formula; space group; theory; cell volume V [Å³]; number of atoms in the cell
C4H4I2; P-1; r2SCAN+D4; 334.8; 20